[PBE] InGa2AlSb4 (Pm): unit cell volume = 252.3 Å³, number of formula units Z = 1
[B3PW91] cubic CsCdCl3 (Pm-3m): volume of the conventional unit cell (5 atoms) = 149.3 Å³
[PBE] AlGa3N4 (Pm): conventional cell volume = 91.82 Å³, number of atoms in the cell = 8
[r2SCAN] NiAs-type PtSn (P63/mmc): conventional cell volume (4 atoms) = 81.16 Å³
[r2SCAN] TiIrGe (P-6m2): conventional cell volume (Z = 1) = 44.90 Å³
[HISS] LaPd2Al (R-3m): cell volume V (hexagonal axes, Z = 3) = 251.1 Å³, volume per atom = 20.92 Å³
[r²SCAN+rVV10] AgNi2Ga (P4/mmm): unit cell volume = 50.59 Å³, number of formula units Z = 1
[PBEsol] MgZnRh4O8 (F-43m): cell volume V = 623.8 Å³, number of formula units Z = 4
[PBEsol] Au2AgSn4 (R-3m): cell volume (hexagonal axes, Z = 3) = 492.6 Å³
[PBEsol] Nb2CuAl3 (R-3m): volume of the conventional unit cell (hexagonal axes) = 267.8 Å³, number of atoms in the cell = 18, volume per atom = 14.88 Å³
[r2SCAN] Ba2ZnSi2O7 (C2/c): cell volume V = 714.7 Å³, number of atoms in the cell = 48
[optB88-vdW] hcp Cu (P63/mmc): volume of the conventional unit cell (2 atoms) = 23.65 Å³
[PBE0] InGaSTe (Ima2): volume of the unit cell = 451.6 Å³, number of atoms in the cell = 16
[r²SCAN+rVV10] C13H10O4 (P-1): cell volume = 504.4 Å³, number of formula units Z = 2, volume per atom = 9.340 Å³
[r²SCAN+rVV10] NdPbSb2 (Pmmn): unit-cell volume (8 atoms) = 246.9 Å³, volume per atom = 30.86 Å³
[rSCAN] Pb3Nb2SnO9 (Pm): cell volume V (15 atoms) = 233.0 Å³, volume per atom = 15.54 Å³